Formula & Symmetry & Theory & Remark & Result \\
\hline
SrBi3 & Pm-3m & r²SCAN & - & net magnetic moment 0.00 μB per formula unit \\
Ca3Ga3Al & C2/m, monoclinic & r²SCAN & - & magnetic moment 0.00 μB/formula unit \\
Sr2SnRuO6 & C2/m, monoclinic & PBEsol & another spin order may be lower & total spin moment 2.0 μB/formula unit \\
AgMg2ScS4 & I4/mmm, tetragonal & r2SCAN+rVV10 & - & magnetic moment 0.00 μB per formula unit \\
rutile-type NiF2 & - & r2SCAN-L & in its own antiferromagnetic order & magnetic moment 0.00 μB/formula unit \\
Cu3Pd12SnS7 & R3m & r2SCANh & - & total magnetic moment per formula unit 0.00 μB \\
LiP2VSe6 & C2, monoclinic & HSEsol & - & magnetic moment 2.0 μB per formula unit \\
Ba7Bi3O2 & I4/mmm & PBE & - & net moment per formula unit 0.00 μB \\
CaFe3C & Pm-3m, cubic & r²SCAN & - & total magnetic moment 0.00 μB/formula unit \\
MnIr2Al3 & P4/mmm, tetragonal & r²SCAN & - & total magnetic moment 0.00 μB per formula unit \\
Ni3UO6 & Cmc2_1, orthorhombic & r2SCAN+rVV10 & - & magnetic moment per formula unit 0.00 μB \\
BiSc15Ta16O64 & C2, monoclinic & r²SCAN & - & total magnetic moment 0.00 μB/formula unit \\
NiInCl3 & Pnma & r2SCAN+U+rVV10 & - & magnetic moment per formula unit 0.00 μB \\
Li3CaAlTe2Se2 & Pnma & r2SCAN+rVV10 & - & total spin moment per formula unit 0.00 μB \\
NpAu2Ge2 & Fmmm, orthorhombic & PBEsol+SOC & not the ground state & total spin moment 3.67 μB/formula unit \\
CsNa2FeAs2 & C2/m, monoclinic & r²SCAN & - & magnetic moment per formula unit 5.00 μB \\